Computed values

* Y2Pt2Si3 [Cmcm]: r2SCAN states at the Fermi level per eV per atom of its element (Y 4d) 0.46, states at the Fermi level per eV per atom of its element (Pt 5d) 0.28, states at the Fermi level per eV per atom of its element (Si 3p) 0.23
* Sb<sub>2</sub>Po<sub>2</sub>Se [R-3m]: r2SCAN+rVV10 states at the Fermi level per eV per atom of its element (Sb 5s) 0.00, states at the Fermi level per eV per atom of its element (Sb 5p) 0.001, states at the Fermi level per eV per atom of its element (Po 6p) 0.001, states at the Fermi level per eV per atom of its element (Se 4p) 0.001
* Ni<sub>2</sub>La<sub>3</sub>Ge<sub>7</sub> [Cmmm]: r2SCAN states at the Fermi level per eV per atom of its element (La 5d) 0.34, states at the Fermi level per eV per atom of its element (La 4f) 0.082, states at the Fermi level per eV per atom of its element (Ni 3d) 0.34, states at the Fermi level per eV per atom of its element (Ge 4s) 0.043, states at the Fermi level per eV per atom of its element (Ge 4p) 0.24
* Al<sub>2</sub>AgCu [P4/mmm]: r2SCAN states at the Fermi level per eV per atom of its element (Cu 3d) 0.10, states at the Fermi level per eV per atom of its element (Ag 4d) 0.085, states at the Fermi level per eV per atom of its element (Al 3p) 0.27
* Ga<sub>4</sub>Co<sub>4</sub>La<sub>3</sub> [I-43m]: r2SCAN states at the Fermi level per eV per atom of its element (La 5d) 0.58, states at the Fermi level per eV per atom of its element (La 4f) 0.092, states at the Fermi level per eV per atom of its element (Co 3d) 0.68, states at the Fermi level per eV per atom of its element (Ga 4s) 0.024, states at the Fermi level per eV per atom of its element (Ga 4p) 0.37
* Cu<sub>3</sub>NiCa<sub>2</sub> [P6<sub>3</sub>/mmc]: r2SCAN states at the Fermi level per eV per atom of its element (Ca 3d) 0.42, states at the Fermi level per eV per atom of its element (Ni 3d) 0.47, states at the Fermi level per eV per atom of its element (Cu 3d) 0.13
* La8FeIn2 [C2/m]: r2SCAN states at the Fermi level per eV per atom of its element (La 5d) 0.87, states at the Fermi level per eV per atom of its element (La 4f) 0.11, states at the Fermi level per eV per atom of its element (Fe 3d) 0.57, states at the Fermi level per eV per atom of its element (In 5s) 0.015, states at the Fermi level per eV per atom of its element (In 5p) 0.24
* PdNb<sub>3</sub>Ta<sub>4</sub> [P4/mmm]: r2SCAN states at the Fermi level per eV per atom of its element (Ta 5d) 0.87, states at the Fermi level per eV per atom of its element (Nb 4d) 0.88, states at the Fermi level per eV per atom of its element (Pd 4d) 0.29
* PdIr [Pmmn]: r2SCAN states at the Fermi level per eV per atom of its element (Ir 5d) 1.26, states at the Fermi level per eV per atom of its element (Pd 4d) 0.85
* SrAu4Ge3 [P4/mmm]: r2SCAN states at the Fermi level per eV per atom of its element (Sr 4d) 0.31, states at the Fermi level per eV per atom of its element (Au 5d) 0.12, states at the Fermi level per eV per atom of its element (Ge 4s) 0.074, states at the Fermi level per eV per atom of its element (Ge 4p) 0.43
* Ga<sub>4</sub>Ag<sub>8</sub>Mg [C2/m]: r2SCAN states at the Fermi level per eV per atom of its element (Ag 4d) 0.053, states at the Fermi level per eV per atom of its element (Ga 4s) 0.11, states at the Fermi level per eV per atom of its element (Ga 4p) 0.45
* Rh<sub>2</sub>LaB [P6<sub>2</sub>22]: r2SCAN states at the Fermi level per eV per atom of its element (La 5d) 0.38, states at the Fermi level per eV per atom of its element (La 4f) 0.046, states at the Fermi level per eV per atom of its element (Rh 4d) 0.36, states at the Fermi level per eV per atom of its element (B 2p) 0.36